Calculated properties

[DFT (r2SCAN)] CsAg2Ca2F7 (space group I4/mmm): number of electrons in occupied 5p states per Cs atom = 5.9, Cs 5p-band center vs. VBM (occupied states) = -6.89 eV, number of electrons in occupied 4d states per Ag atom = 9.9, Ag 4d-band center vs. VBM (occupied states) = -1.30 eV, number of electrons in occupied 2p states per F atom = 5.8, F 2p-band center vs. VBM (occupied states) = -3.45 eV
[DFT (r2SCAN)] intermetallic Zr2Pd3Au4 (space group C2/m, monoclinic): average QTAIM charge of Zr = 1.86 e, average QTAIM charge of Pd = -0.43 e, average QTAIM charge of Au = -0.61 e
[DFT (r2SCAN)] intermetallic ZrPtPb (space group F-43m, cubic): V/N = 22.5 Å³ per atom
[DFT (r2SCAN)] strontium copper iridium oxide (Sr2Cu2IrO5) (space group P-1, triclinic) (remark: the magnetic order is undecided): net magnetic moment μ = 0.10 μ_B/atom